Calculated properties

Task: estimate the r2SCAN result for Y2RuGa6 (P-3m1).
Answer: yttrium electric field gradient (Vzz) 4.82 ×10²¹ V/m², EFG asymmetry parameter η at the Y site 0.00, ruthenium electric field gradient (Vzz) -5.96 ×10²¹ V/m², EFG asymmetry parameter η at the Ru site 0.00, magnitude of CQ(Ru) 66.2 MHz and frequency of the uppermost Ru NQR line 19.9 MHz

Task: estimate the r2SCAN result for Fe2MnAl (P4/mmm).
Answer: aluminum electric field gradient (Vzz) -0.17 ×10²¹ V/m², EFG asymmetry parameter η at the Al site 0.00, magnitude of CQ(Al) 0.588 MHz and frequency of the uppermost Al NQR line 0.177 MHz

Task: estimate the r2SCAN result for Sc12Ni6Sn (Im-3).
Answer: scandium electric field gradient (Vzz) -1.81 ×10²¹ V/m², EFG asymmetry parameter η at the Sc site 0.03, magnitude of CQ(Sc) 9.63 MHz, frequency of the uppermost Sc NQR line 2.06 MHz, nickel electric field gradient (Vzz) -7.77 ×10²¹ V/m² and EFG asymmetry parameter η at the Ni site 0.83

Q: What does r2SCAN give for Rb2SeF6 (P-3m1)?
A: The fluorine electric field gradient (Vzz) is 13.0 ×10²¹ V/m² and the EFG asymmetry parameter η at the F site is 0.06.

Q: What does r2SCAN give for Tl2ReF6 (P-3m1)?
A: The fluorine electric field gradient (Vzz) is 10.5 ×10²¹ V/m² and the EFG asymmetry parameter η at the F site is 0.12.

Q: What does r2SCAN give for Ba5Ga6 (P6_3/mcm)?
A: The gallium electric field gradient (Vzz) is -4.03 ×10²¹ V/m², the EFG asymmetry parameter η at the Ga site is 0.18, the magnitude of CQ(Ga) is 16.7 MHz and the frequency of the uppermost Ga NQR line is 8.38 MHz.

Q: What does r2SCAN give for Sc4RhPd2In (R-3m)?
A: The rhodium electric field gradient (Vzz) is 5.10 ×10²¹ V/m², the EFG asymmetry parameter η at the Rh site is 0.00, the palladium electric field gradient (Vzz) is -0.12 ×10²¹ V/m², the EFG asymmetry parameter η at the Pd site is 0.00, the magnitude of CQ(Pd) is 1.89 MHz and the frequency of the uppermost Pd NQR line is 0.566 MHz.

Task: estimate the r2SCAN result for Na6UMo4O18 (P-1).
Answer: uranium electric field gradient (Vzz) 90.7 ×10²¹ V/m² and EFG asymmetry parameter η at the U site 0.11

Q: What does r2SCAN+rVV10 give for Au(HF2)F4 (C2)?
A: The hydrogen electric field gradient (Vzz) is 0.73 ×10²¹ V/m², the EFG asymmetry parameter η at the H site is 0.11, the magnitude of CQ(H) is 0.051 MHz and the frequency of the uppermost H NQR line is 0.039 MHz.

Task: estimate the r2SCAN+U result for CsFeVF6 (Imma).
Answer: cesium electric field gradient (Vzz) -0.63 ×10²¹ V/m², EFG asymmetry parameter η at the Cs site 0.38, magnitude of CQ(Cs) 0.052 MHz, frequency of the uppermost Cs NQR line 0.011 MHz, iron electric field gradient (Vzz) 16.8 ×10²¹ V/m² and EFG asymmetry parameter η at the Fe site 0.27

Task: estimate the r2SCAN result for SrAg2ZnSn (Imm2).
Answer: strontium electric field gradient (Vzz) -1.92 ×10²¹ V/m², EFG asymmetry parameter η at the Sr site 0.36, magnitude of CQ(Sr) 14.1 MHz, frequency of the uppermost Sr NQR line 2.33 MHz, zinc electric field gradient (Vzz) 2.41 ×10²¹ V/m² and EFG asymmetry parameter η at the Zn site 0.49

Task: estimate the r2SCAN+U result for Ca4Ni3CoSi8O24 (P2).
Answer: cobalt electric field gradient (Vzz) 10.1 ×10²¹ V/m², EFG asymmetry parameter η at the Co site 0.47, magnitude of CQ(Co) 103 MHz and frequency of the uppermost Co NQR line 21.5 MHz

Task: estimate the r2SCAN result for La2Ni3PdSn4 (P-4m2).
Answer: lanthanum electric field gradient (Vzz) 2.99 ×10²¹ V/m², EFG asymmetry parameter η at the La site 0.08, magnitude of CQ(La) 14.9 MHz, frequency of the uppermost La NQR line 3.19 MHz, palladium electric field gradient (Vzz) 1.70 ×10²¹ V/m² and EFG asymmetry parameter η at the Pd site 0.00

Task: estimate the r2SCAN result for Li2Ag2ZnF6 (C2/m).
Answer: lithium electric field gradient (Vzz) 0.022 ×10²¹ V/m², EFG asymmetry parameter η at the Li site 0.48, magnitude of CQ(Li) 0.021 MHz, frequency of the uppermost Li NQR line 0.011 MHz, silver electric field gradient (Vzz) -6.16 ×10²¹ V/m² and EFG asymmetry parameter η at the Ag site 0.29

Q: What does r2SCAN+U give for RbPbCuF6 (Imma)?
A: The rubidium electric field gradient (Vzz) is 3.71 ×10²¹ V/m², the EFG asymmetry parameter η at the Rb site is 0.98, the magnitude of CQ(Rb) is 12.0 MHz, the frequency of the uppermost Rb NQR line is 6.89 MHz, the lead electric field gradient (Vzz) is -18.1 ×10²¹ V/m² and the EFG asymmetry parameter η at the Pb site is 0.99.

Task: estimate the r2SCAN result for CoGa3 (P42/mnm).
Answer: cobalt electric field gradient (Vzz) 1.91 ×10²¹ V/m², EFG asymmetry parameter η at the Co site 0.16, magnitude of CQ(Co) 19.4 MHz and frequency of the uppermost Co NQR line 4.15 MHz